First-principles data

compound; symmetry; functional; result
CsInPo2; I4/mcm, no. 140; r²SCAN+rVV10; calculated band gap 1.11 eV
Na2AgBi; Cmcm, no. 63; r²SCAN+rVV10; formation energy -0.34 eV/atom